DFT results

DFT (r2SCAN) run on Ni3Pr2As4 (space group No. 115) finished: volumetric mass density = 7.67 g/cm3, energy above the convex hull of competing phases = 20 meV/atom, D(E_F) = 0.39 per eV per atom
DFT (r2SCAN) run on Cs2ZnTi2O6 (space group C2221) finished: volumetric mass density = 4.24 g/cm3, energy above the convex hull of competing phases = 15 meV/atom, cohesive energy (E_coh) = 5.31 eV per atom
DFT (PBE) run on AgO (space group No. 131), spin polarisation off finished: volumetric mass density = 6.82 g/cm3, cohesive energy (E_coh) = 2.92 eV per atom, D(E_F) = 0.44 per eV per atom; vs lab value: AgO (P21/c): density 7.44 g/cm³ (293 K)
DFT (r2SCAN) run on GaGe2O5 (space group No. 5) finished: volumetric mass density = 3.62 g/cm3, energy above the convex hull of competing phases = 148 meV/atom, cohesive energy (E_coh) = 4.80 eV per atom
DFT (r2SCAN) run on Pb5Ba3S8 (space group No. 160) finished: volumetric mass density = 6.01 g/cm3, energy above the convex hull of competing phases = 18 meV/atom, cohesive energy (E_coh) = 4.05 eV per atom
DFT (r2SCAN) run on LaAuSn (space group P63mc) finished: volumetric mass density = 9.10 g/cm3, energy above the convex hull of competing phases = 15 meV/atom, cohesive energy (E_coh) = 4.48 eV per atom, D(E_F) = 0.07 per eV per atom
DFT (r2SCAN) run on Ta7AsSe2 (space group No. 11) finished: volumetric mass density = 13.43 g/cm3, cohesive energy (E_coh) = 6.78 eV per atom, D(E_F) = 0.493 per eV per atom
DFT (r2SCAN) run on GaPtTi (space group No. 194) finished: volumetric mass density = 11.33 g/cm3, energy above the convex hull of competing phases = 17 meV/atom, cohesive energy (E_coh) = 5.29 eV per atom, D(E_F) = 0.43 per eV per atom
r2SCAN+U run on hexagonal NiSrO3 (space group No. 194) finished: volumetric mass density = 5.44 g/cm3
r2SCAN+rVV10 run on Ni2MnI2 (space group P-3m1) finished: volumetric mass density = 6.57 g/cm3, energy above the convex hull of competing phases = 493 meV/atom, cohesive energy (E_coh) = 3.23 eV per atom
r2SCAN+U run on Fe2Sr7O10 (space group No. 166) finished: volumetric mass density = 4.89 g/cm3, energy above the convex hull of competing phases = 89 meV/atom
DFT (r2SCAN) run on C15 Co2Zr finished: volumetric mass density = 8.29 g/cm3, energy above the convex hull of competing phases = 34 meV/atom, cohesive energy (E_coh) = 5.26 eV per atom, D(E_F) = 0.63 per eV per atom; vs lab value: density 8.46 g/cm³
r2SCAN+rVV10 run on RbCs2As (space group No. 194) finished: volumetric mass density = 3.95 g/cm3, energy above the convex hull of competing phases = -2 meV/atom, cohesive energy (E_coh) = 1.82 eV per atom
DFT (r2SCAN) run on Cu2La2O5 (space group No. 15) finished: volumetric mass density = 6.75 g/cm3, energy above the convex hull of competing phases = 53 meV/atom, cohesive energy (E_coh) = 5.66 eV per atom
DFT (r2SCAN) run on Pa3Ge7Si2 (space group No. 123) finished: volumetric mass density = 9.24 g/cm3, energy above the convex hull of competing phases = 23 meV/atom, cohesive energy (E_coh) = 5.02 eV per atom, D(E_F) = 0.58 per eV per atom
DFT (r2SCAN) run on BaHBr (space group P4/nmm) finished: volumetric mass density = 4.73 g/cm3, energy above the convex hull of competing phases = -47 meV/atom, cohesive energy (E_coh) = 3.57 eV per atom; vs lab value: density 4.73 g/cm³ (PbClF type, 298 K)
DFT (r2SCAN) run on Bi2PbPd2 (space group No. 139) finished: volumetric mass density = 11.86 g/cm3, energy above the convex hull of competing phases = 78 meV/atom, cohesive energy (E_coh) = 3.29 eV per atom, D(E_F) = 0.43 per eV per atom
DFT (r2SCAN) run on GaNdLi2 (space group No. 225) finished: volumetric mass density = 4.94 g/cm3, D(E_F) = 0.181 per eV per atom
DFT (PBE) run on Ru2BeSi (space group Fm-3m) finished: volumetric mass density = 8.48 g/cm3, energy above the convex hull of competing phases = -95 meV/atom, cohesive energy (E_coh) = 5.98 eV per atom, D(E_F) = 0.67 per eV per atom
DFT (r2SCAN) run on Al2CaS4 (space group No. 82) finished: volumetric mass density = 2.28 g/cm3, energy above the convex hull of competing phases = 49 meV/atom, cohesive energy (E_coh) = 4.60 eV per atom
r2SCAN+U run on MnCo3O6 (space group No. 146) finished: volumetric mass density = 5.78 g/cm3
r2SCAN+rVV10 run on PbRhZr (space group No. 189) finished: volumetric mass density = 11.35 g/cm3, cohesive energy (E_coh) = 5.52 eV per atom, D(E_F) = 0.29 per eV per atom
DFT (PBE) run on Ni2ScSi3 (space group No. 139) finished: volumetric mass density = 4.77 g/cm3, energy above the convex hull of competing phases = 12 meV/atom, cohesive energy (E_coh) = 5.22 eV per atom, D(E_F) = 0.51 per eV per atom
r2SCAN+U run on Li7Cr2O6F3 (space group P-1) finished: volumetric mass density = 3.42 g/cm3, energy above the convex hull of competing phases = 15 meV/atom